PET-MAD-S 1.6 (machine-learned potential) predicts that intermetallic BaPt₄Cd (F-43m) (biaxially strained by +1% in the (001) plane) (remark: without LO-TO splitting) has a top zone-centre optical mode of 191 cm-1.
revTPSS gives intermetallic Fe₂MnPt (Fm-3m) a net magnetization of 2.40 μ_B/atom.
DFT-r2SCAN predicts that Hf1 In2 Li2 Pt2 Ti1 (P-4m2) has a Hf 5d orbital occupancy per atom of 3.1, a centroid of the occupied Hf 5d PDOS (E_VBM = 0) of -2.16 eV, a Ti 3d orbital occupancy per atom of 2.9, a centroid of the occupied Ti 3d PDOS (E_VBM = 0) of -1.38 eV, a Pt 5d orbital occupancy per atom of 8.9 and a centroid of the occupied Pt 5d PDOS (E_VBM = 0) of -3.66 eV.
DFT-r2SCAN predicts that intermetallic Nb₂Pd₉Zn (P4/mmm) has an atomic volume of 15.1 Å^3/atom.
DFT-r2SCAN predicts that Ba3WO6 (R-3) has an elastic shear modulus of 22.4 GPa, an E-modulus of 61.9 GPa, a Poisson coefficient of 0.38, a calculated density of 6.22 g cm⁻³, a bulk modulus of 87.7 GPa and an elastic anisotropy (universal index) of 0.77.
Boltzmann equation in r2SCAN predicts that ordered Mg₀.₅Zn₀.₅O (I4₁/amd) has a wave-like tunneling fraction of the lattice thermal conductivity at 300 K from the Boltzmann transport equation with r2SCAN of 4.34 %, a κ_L anisotropy (max/min) at 300 K from the r²SCAN phonon BTE of 1.06, a lowest directional κ_L at 300 K (r2SCAN, phonon BTE) of 14.20 W/(m K), a mean relative spectral width of the phonon modes at 300 K from Boltzmann transport theory at the r²SCAN level of 2.71 %, an average lattice thermal conductivity at 300 K from the Boltzmann transport equation with r2SCAN of 14.72 W/(m K) and a direction-averaged κ_L (r2SCAN, 300 K, 20 nm grains) of 3.8 W/(m K).
DFT-r2SCAN predicts that Ca2IrAuC (P4/mmm) has an average Bader volume of Ca of 13.3 Å^3, an average Bader volume of Ir of 26.6 Å^3, an average Bader volume of Au of 33.5 Å^3 and an average Bader volume of C of 13.3 Å^3.
r2SCAN shifted to the HSE06 gap predicts that Cl2 Gd1 O2 Y1 (P4mm) has a refractive index n (λ → ∞) of 1.95, an ion-clamped dielectric constant of 3.79, a n(589 nm) of 1.97, a long-wavelength Δn of 0.040, a birefringence at 589 nm of 0.042 and a V-number of 51.